Computed values

Formula; Symmetry; Functional; Result
In2TeSe; P4/mmm; MACE-MPA-0 (machine-learned potential); "unit cell volume 105.6 Å³; number of atoms in the cell 4; volume per atom 26.40 Å³"
K6Cu2IBr3; C2; r2SCAN+D4; "unit cell volume 906.4 Å³; number of formula units Z 2"